* Cu₂Hg₂Se₅Sn (space group C2): r2SCAN+rVV10, harmonic r2SCAN first phonon gap ω_top/ω_bottom (no gap = 1) 1.09, r2SCAN zero-point vibrational energy 23.1 meV/atom, r2SCAN vibrational entropy at 298 K 437 J/(mol K)